Compound	Space group	Theory	Direct absorption onset at α = 1 μm⁻¹ [eV]	Calculated absorption edge offset above Eg [eV]	Direct absorption onset at α = 10 μm⁻¹ [eV]	Direct absorption coefficient at 589 nm [per μm]	Photovoltaic efficiency limit of a 0.5 μm film from direct optical transitions [%]
Br₉O₄Pb₈Tl	P4/n	r2SCAN shifted to the HSE06 gap+SOC	3.40	0.16	3.64	0.00	1.8
RaS₂Sr	R3̄m	r2SCAN+rVV10 shifted to the HSE06 gap	3.52	0.25	3.76	0.00	1.1